[rSCAN] SnInCaH (P3m1, No. 156): unit cell volume = 91.80 Å³, number of formula units Z = 1
[r2SCAN+rVV10] C17H14O3S2 (P-1, No. 2): unit cell volume (Z = 2) = 706.3 Å³
[vdW-DF-cx] Pb5SrSe6 (C2/m, No. 12): cell volume = 707.4 Å³, number of formula units Z = 2, volume per atom = 29.47 Å³
[r2SCAN+rVV10] MoWS4 (P-6m2, No. 187): cell volume V = 108.5 Å³, number of atoms in the cell = 6, volume per atom = 18.09 Å³
[MACE-MPA-0 (machine-learned potential)] Ga8LaSr (C2/m, No. 12): unit cell volume (20 atoms) = 425.6 Å³, volume per atom = 21.28 Å³
[DFT-PBEsol] Sc3In2N5 (R3m, No. 160): unit-cell volume (hexagonal axes, 30 atoms) = 440.0 Å³
[r2SCAN+rVV10] KCsI2 (Fm-3m, No. 225): cell volume V = 687.0 Å³, number of formula units Z = 4
[PBEsol+D3] Ag2GaBS4 (I-4): unit cell volume (Z = 2) = 289.7 Å³
[DFT (r2SCAN)] PbCd4Te5 (R-3m, No. 166): unit cell volume (hexagonal axes, 30 atoms) = 879.6 Å³, volume per atom = 29.32 Å³
[MACE-MPA-0 (machine-learned potential)] Mn2PtFe (F-43m, No. 216): unit cell volume = 219.3 Å³, number of formula units Z = 4, volume per atom = 13.71 Å³
[r2SCANh] ScLiO2 (R-3m, No. 166): unit cell volume (hexagonal axes) = 120.8 Å³, number of atoms in the cell = 12, volume per atom = 10.07 Å³
[PET-MAD-S 1.6 (machine-learned potential)] TaSiC2 (P63mc, No. 186): unit cell volume = 98.13 Å³, number of formula units Z = 2, volume per atom = 12.27 Å³